1. Pb₄CdS₅ (R-3m, no. 166): DFT (PBEsol) (remark: without LO-TO splitting) highest phonon wavenumber at q = 0 (without LO–TO splitting) 240 cm⁻¹
2. PtAgCu₂ (P4mm, no. 99): DFT (PBEsol) (remark: without LO-TO splitting) highest phonon wavenumber at q = 0 (without LO–TO splitting) 239 cm⁻¹